DFT-PBEsol predicts that BaSr2Pb3Se4S2 (C2) has a ΔE_f of -1.30 eV/atom.

r2SCAN+U+rVV10 predicts that VF₃·3H₂O (R3m) has a ΔE_f of -1.75 eV/atom.

DFT-r2SCAN gives Ag2ZrSe3 (P1) a ΔE_f of -0.81 eV/atom.

vdW-DF2 predicts that EuAuTeF (P4/nmm) (remark: doubtful: it relaxed to a cell whose proportions differ from the given one's by over 8%) has a ΔE_f of -1.91 eV/atom.

DFT-r2SCAN predicts that Ga₁₀Nd₃Ni (Pmmm) has a ΔE_f of -0.64 eV/atom.

DFT-r2SCAN predicts that InS₈Ta₅ (C2/m) has a ΔE_f of -1.06 eV/atom.

DFT-PBEsol gives Ga₃In₂P₃Sb₂ (R3m) a ΔE_f of -0.14 eV/atom.

DFT-PBEsol predicts that Ti6Au4InPb (I4/mmm) has a ΔE_f of -0.29 eV/atom.

r2SCAN+rVV10 gives S₂Sn (R3̄m) a ΔE_f of -0.52 eV/atom. Measurements on S2Sn (P-3m1) find a formation enthalpy of -167 kJ/mol (298 K).

DFT-r2SCAN predicts that AlPt₆Sn (P4/mmm) has a ΔE_f of -0.56 eV/atom.

MACE-MPA-0 (machine-learned potential) predicts that AgCoCu₃ (R3m) has a ΔE_f of 0.18 eV/atom.

DFT-HSE06 gives Fe3MoO6 (Ia-3) a ΔE_f of -1.71 eV/atom.